DFT results

DFT (PBEsol) gives ordered Ru₂Si₀.₅Ge₀.₅ [P6̄m2, #187] a cell volume V of 80.14 Å³ and a number of atoms in the cell of 6.
r2SCAN meta-GGA predicts that 24R-SiC [R3m] has a unit cell volume (hexagonal axes) of 495.4 Å³ and a number of atoms in the cell of 48.
r2SCAN meta-GGA gives Hf₂Ti₂VN₅ [C2/m, #12] a cell volume (20 atoms) of 206.1 Å³.
HSE06 hybrid DFT predicts that BaBe2P2 [I4/mmm] has a unit cell volume of 178.8 Å³ and a number of atoms in the cell of 10.
r2SCAN meta-GGA gives In₂GaAl₃As₆ [P4̄m2, #115] a unit-cell volume of 295.0 Å³ and a number of formula units Z of 1.
r2SCAN meta-GGA gives ZnSiTeO₆ [P312, #149] a unit cell volume (9 atoms) of 92.25 Å³.
DFT (PBE) predicts that Ti₃Os₂Cu₄ [I4/mmm, #139] has a conventional cell volume of 248.4 Å³ and a number of formula units Z of 2.
HSE06 hybrid DFT gives Rb2NaSbO4 [I-4] a unit-cell volume of 324.7 Å³, a number of atoms in the cell of 16 and a volume per atom of 20.29 Å³.
DFT-LDA gives SrPbO₂ [Pmc2₁, #26] a unit cell volume (Z = 2) of 134.1 Å³ and a volume per atom of 16.76 Å³.
SevenNet-l3i5 (machine-learned potential) gives Pb₂TiMnO₆ [P4/mmm, #123] a conventional cell volume (Z = 1) of 122.6 Å³.
r2SCAN meta-GGA gives Mg₅In₂Ga₅ [C2/m, #12] a unit cell volume (24 atoms) of 482.2 Å³.
PET-OMat-S+D3(BJ) (machine-learned potential) predicts that Hf₅GeN₈ [R3̄m, #166] has a unit cell volume (hexagonal axes, 42 atoms) of 532.1 Å³.
r2SCANh gives CaLa₂TiO₆ [R3̄, #148] a unit cell volume (hexagonal axes, 30 atoms) of 405.4 Å³.
r2SCAN meta-GGA predicts that Al6P2NAs3 [P31m] has a unit cell volume (Z = 1) of 232.9 Å³ and a volume per atom of 19.41 Å³.
DFT (PBEsol) gives Li6MoO6 [R-3] a unit cell volume (hexagonal axes) of 360.2 Å³, a number of atoms in the cell of 39 and a volume per atom of 9.236 Å³.
r2SCAN meta-GGA gives Ba₂GaNbO₆ [Fm3̄m, #225] a conventional cell volume of 525.2 Å³, a number of formula units Z of 4 and a volume per atom of 13.13 Å³.